First-principles data

Q: What does r2SCAN+rVV10 give for HfO2(001) (P42/nmc) on top of BaNiF6(10-10) (R-3m)?
A: The interface dipole is 0.506 eV.